DFT results

betaII-lithium orthovanadate was studied in PBEsol, where its conventional cell volume (Z = 2) equals 167.3 Å³ and its volume per atom equals 10.46 Å³.
pyrite-type SiO2 (Pa-3) was studied in HSE06, where its conventional cell volume equals 86.90 Å³ and its number of atoms in the cell equals 12.
Within PBEsol, Mg2Cu3Sb (R-3m, No. 166) is found to have a conventional cell volume (hexagonal axes) of 290.5 Å³ and a number of atoms in the cell of 18.
Ba3CaAu2O4Cl2 (Pm, No. 6) was studied in TM, where its conventional cell volume equals 285.3 Å³, its number of formula units Z equals 1 and its volume per atom equals 23.77 Å³.
Within GFN1-xTB (tight binding), Al3InNP3 (Cm) is found to have a conventional cell volume of 325.0 Å³ and a number of formula units Z of 2.
Within PBE+U, Cs4Cu3NiF12 (Im-3m) is found to have a conventional cell volume (40 atoms) of 617.2 Å³ and a volume per atom of 15.43 Å³.
SrPd2Si2 (P4/nmm, No. 129) was studied in PET-MAD-S 1.6 (machine-learned potential), where its conventional cell volume equals 185.7 Å³, its number of formula units Z equals 2 and its volume per atom equals 18.57 Å³.
Within PBEsol, ordered HgS0.25Se0.5Te0.25 (R3m, No. 160) is found to have a conventional cell volume (hexagonal axes) of 702.8 Å³, a number of atoms in the cell of 24 and a volume per atom of 29.29 Å³.
Ti2CO2 (I-4m2, No. 119) was studied in PBEsol, where its conventional cell volume (10 atoms) equals 125.3 Å³ and its volume per atom equals 12.53 Å³.
Within r2SCAN+rVV10, HfIBr2 (Pmmn, No. 59) is found to have a conventional cell volume (Z = 4) of 532.0 Å³.
Within r2SCAN, Rb3BaSrTaO6 (C2, No. 5) is found to have a conventional cell volume of 437.3 Å³ and a number of atoms in the cell of 24.
Within WC, VMn2Si (P4/mmm) is found to have a conventional cell volume of 44.60 Å³ and a number of atoms in the cell of 4.